- orthorhombic Nd2Zn3Ge6 [Cmcm, No. 63]: r2SCAN meta-GGA product of resistivity and electron mean free path along the least favourable axis 83.6 ×10⁻¹⁶ Ω m²
- orthorhombic AmOS [Cmce, No. 64]: r2SCAN meta-GGA O-site Vzz -0.80 ×10²¹ V/m², O-site field-gradient asymmetry parameter 0.06, absolute value of the nuclear quadrupole coupling constant of oxygen 0.494 MHz, O NQR frequency ν_NQR (highest line) 0.148 MHz, S-site Vzz 24.6 ×10²¹ V/m², S-site field-gradient asymmetry parameter 0.00
- cubic HfFeRhIn [F-43m, No. 216]: MACE-MPA-0 (machine-learned potential) Voigt–Reuss–Hill shear modulus 67.66 GPa, Hill Young's modulus EH 176.1 GPa, C11 199.0 GPa, C12 122.4 GPa, C44 98.96 GPa, VRH Poisson's ratio 0.301
- tetragonal TlGeTe2 (101) surface [P-421m, No. 113]: r2SCAN+rVV10 VBM depth below vacuum 4.90 eV